DFT (r2SCAN) predicts that AcAgHg in P-6m2, no. 187 has an energy above hull (E_hull) of 0.0 meV/atom, a cohesive energy of 2.76 eV/atom, a density of states at the Fermi energy of 0.56 per eV per atom, an unrenormalised electronic heat capacity coefficient of 3.93 mJ/(mol K²), a ρ of 10.64 g/cm^3 and a formation enthalpy with spin-orbit coupling of -0.508 eV/atom.
DFT (r2SCAN) predicts that RuRh2Pt9 in P4/mmm, no. 123 has an energy above hull (E_hull) of 24 meV/atom, a cohesive energy of 5.69 eV/atom, a density of states at the Fermi energy of 1.50 per eV per atom, an unrenormalised electronic heat capacity coefficient of 42.4 mJ/(mol K²), a ρ of 19.09 g/cm^3 and a formation enthalpy with spin-orbit coupling of -0.001 eV/atom.
DFT (r2SCAN) predicts that Na2MnTiS4 in P2/m, no. 10 has an energy above hull (E_hull) of 8 meV/atom, a cohesive energy of 4.14 eV/atom, a density of states at the Fermi energy of 0.17 per eV per atom, an unrenormalised electronic heat capacity coefficient of 3.28 mJ/(mol K²) and a ρ of 3.06 g/cm^3.
r2SCAN+rVV10 gives BaSc2Bi2 in I4/mmm, no. 139 an energy above hull (E_hull) of 50 meV/atom, a cohesive energy of 4.01 eV/atom, a density of states at the Fermi energy of 0.50 per eV per atom, an unrenormalised electronic heat capacity coefficient of 5.90 mJ/(mol K²), a ρ of 6.60 g/cm^3 and a formation enthalpy with spin-orbit coupling of -0.839 eV/atom.
DFT (r2SCAN) predicts that CuNi3Se4 in P-4m2, no. 115 has an energy above hull (E_hull) of 93 meV/atom, a cohesive energy of 3.72 eV/atom, a density of states at the Fermi energy of 0.82 per eV per atom, an unrenormalised electronic heat capacity coefficient of 15.52 mJ/(mol K²) and a ρ of 6.05 g/cm^3.
r2SCAN+U gives K3Cu2MnCl9 in P-3m1 an energy above hull (E_hull) of 43 meV/atom, a density of states at the Fermi energy of 0.15 per eV per atom, an unrenormalised electronic heat capacity coefficient of 5.2 mJ/(mol K²) and a ρ of 2.96 g/cm^3.
r2SCAN+rVV10 gives Ba2SrMgO in P4/mmm, no. 123 an energy above hull (E_hull) of 86 meV/atom, a cohesive energy of 3.37 eV/atom, a density of states at the Fermi energy of 0.45 per eV per atom, an unrenormalised electronic heat capacity coefficient of 5.30 mJ/(mol K²) and a ρ of 4.08 g/cm^3.
r2SCAN+rVV10 predicts that RuCuSb6 in C2/m, no. 12 has an energy above hull (E_hull) of 44 meV/atom, a cohesive energy of 3.52 eV/atom, a density of states at the Fermi energy of 0.37 per eV per atom, an unrenormalised electronic heat capacity coefficient of 6.88 mJ/(mol K²), a ρ of 7.38 g/cm^3 and a formation enthalpy with spin-orbit coupling of -0.065 eV/atom.
DFT (r2SCAN) predicts that Ba3Sr12La in P4/mmm has an energy above hull (E_hull) of 34 meV/atom, a cohesive energy of 1.95 eV/atom, a density of states at the Fermi energy of 1.09 per eV per atom, an unrenormalised electronic heat capacity coefficient of 41.0 mJ/(mol K²) and a ρ of 2.92 g/cm^3.
DFT (r2SCAN) gives Cu5Au6As in Immm an energy above hull (E_hull) of 79 meV/atom, a cohesive energy of 3.55 eV/atom, a density of states at the Fermi energy of 0.28 per eV per atom, an unrenormalised electronic heat capacity coefficient of 7.9 mJ/(mol K²), a ρ of 14.35 g/cm^3 and a formation enthalpy with spin-orbit coupling of 0.019 eV/atom.
DFT (r2SCAN) predicts that Pd5AuGa6 in Cmmm, no. 65 has an energy above hull (E_hull) of 115 meV/atom, a cohesive energy of 3.88 eV/atom, a density of states at the Fermi energy of 0.29 per eV per atom, an unrenormalised electronic heat capacity coefficient of 8.3 mJ/(mol K²), a ρ of 10.64 g/cm^3 and a formation enthalpy with spin-orbit coupling of -0.467 eV/atom.
DFT (r2SCAN) gives Sc3ZnO in P6_3/m, no. 176 an energy above hull (E_hull) of 62 meV/atom, a cohesive energy of 4.73 eV/atom, a density of states at the Fermi energy of 0.29 per eV per atom, an unrenormalised electronic heat capacity coefficient of 3.40 mJ/(mol K²) and a ρ of 4.30 g/cm^3.
r2SCAN+rVV10 predicts that CoV2S6 in C2/m, no. 12 has an energy above hull (E_hull) of 144 meV/atom, a cohesive energy of 4.43 eV/atom, a density of states at the Fermi energy of 0.15 per eV per atom, an unrenormalised electronic heat capacity coefficient of 3.15 mJ/(mol K²) and a ρ of 3.80 g/cm^3.
DFT (r2SCAN) gives Ca4Pd3 in C2/c an energy above hull (E_hull) of 6 meV/atom, a cohesive energy of 3.58 eV/atom, a density of states at the Fermi energy of 0.46 per eV per atom, an unrenormalised electronic heat capacity coefficient of 7.56 mJ/(mol K²) and a ρ of 4.46 g/cm^3.
DFT (r2SCAN) gives Ti4Cr4Si7 in I4/mmm, no. 139 an energy above hull (E_hull) of 82 meV/atom, a cohesive energy of 4.84 eV/atom, a density of states at the Fermi energy of 0.56 per eV per atom, an unrenormalised electronic heat capacity coefficient of 19.7 mJ/(mol K²) and a ρ of 4.78 g/cm^3.
r2SCAN+U gives Sr3Cu2RuO9 in P-3m1, no. 164 an energy above hull (E_hull) of 63 meV/atom, a density of states at the Fermi energy of 0.41 per eV per atom, an unrenormalised electronic heat capacity coefficient of 14.4 mJ/(mol K²) and a ρ of 6.00 g/cm^3.
DFT (r2SCAN) predicts that ZrMn4Al8 in I4/mmm, no. 139 has an energy above hull (E_hull) of 33 meV/atom, a cohesive energy of 3.99 eV/atom, a density of states at the Fermi energy of 0.48 per eV per atom, an unrenormalised electronic heat capacity coefficient of 14.8 mJ/(mol K²) and a ρ of 4.51 g/cm^3.
DFT (r2SCAN) predicts that Zr2NiPt in P2_1/m, no. 11 has an energy above hull (E_hull) of 2 meV/atom, a cohesive energy of 6.26 eV/atom, a density of states at the Fermi energy of 0.45 per eV per atom, an unrenormalised electronic heat capacity coefficient of 4.28 mJ/(mol K²), a ρ of 10.1 g/cm^3 and a formation enthalpy with spin-orbit coupling of -0.830 eV/atom.
r2SCAN+rVV10 gives PdZr2Se6 in C2/m, no. 12 an energy above hull (E_hull) of 125 meV/atom, a cohesive energy of 4.66 eV/atom, a density of states at the Fermi energy of 0.37 per eV per atom, an unrenormalised electronic heat capacity coefficient of 7.92 mJ/(mol K²) and a ρ of 5.92 g/cm^3.
r2SCAN+U predicts that BaMn3O6 in C2/m, no. 12 has an energy above hull (E_hull) of 57 meV/atom, a density of states at the Fermi energy of 0.13 per eV per atom, an unrenormalised electronic heat capacity coefficient of 3.1 mJ/(mol K²) and a ρ of 5.64 g/cm^3.
DFT (r2SCAN) gives Sc6Mg5Bi in Cmmm an energy above hull (E_hull) of 34 meV/atom, a cohesive energy of 3.08 eV/atom, a density of states at the Fermi energy of 0.75 per eV per atom, an unrenormalised electronic heat capacity coefficient of 21.2 mJ/(mol K²), a ρ of 3.58 g/cm^3 and a formation enthalpy with spin-orbit coupling of -0.151 eV/atom.
r2SCAN+U gives LaMn4Am3O12 in Pm, no. 6 an energy above hull (E_hull) of 15 meV/atom, a density of states at the Fermi energy of 0.05 per eV per atom, an unrenormalised electronic heat capacity coefficient of 2.6 mJ/(mol K²), a ρ of 8.81 g/cm^3 and a formation enthalpy with spin-orbit coupling of -2.810 eV/atom.
DFT (r2SCAN) gives Ba2Zn4SnSi3 in P4mm, no. 99 an energy above hull (E_hull) of 22 meV/atom, a cohesive energy of 3.08 eV/atom, a density of states at the Fermi energy of 0.16 per eV per atom, an unrenormalised electronic heat capacity coefficient of 3.8 mJ/(mol K²), a ρ of 5.64 g/cm^3 and a formation enthalpy with spin-orbit coupling of -0.360 eV/atom.
DFT (r2SCAN) predicts that Sc6SbAs3S2 in C2/m, no. 12 has an energy above hull (E_hull) of 38 meV/atom, a cohesive energy of 5.11 eV/atom, a density of states at the Fermi energy of 0.31 per eV per atom, an unrenormalised electronic heat capacity coefficient of 8.9 mJ/(mol K²), a ρ of 4.61 g/cm^3 and a formation enthalpy with spin-orbit coupling of -1.675 eV/atom.